When tetragonal MnAl₃ (space group #139) is calculated with r2SCAN, the cell volume V (Z = 2) is 115.6 Å³.

We ran r2SCAN+rVV10 on triclinic C₁₈H₁₈Cl₂N₂O₂ (space group #2) and found that its volume of the conventional unit cell (42 atoms) is 401.5 Å³.

We ran PBEsol+D3(BJ) on rhombohedral As₂S₂Se (space group #160) and found that its cell volume V (hexagonal axes, 15 atoms) is 295.3 Å³.

When rhombohedral B₂PSb (space group #160) is calculated with SG4, the volume of the conventional unit cell (hexagonal axes, 24 atoms) is 349.1 Å³.